crystal  space group  method  remark  net spin moment [μB/atom]
HfSe2  #164  HSE06+D3  -  0.0
AgCo2InTe6  P1  r²SCAN+rVV10  the magnetic order is undecided  0.1
Sc2CuAu  #225  r²SCAN  -  0.0
CaV2O6  C2/m  r²SCANh  -  0.0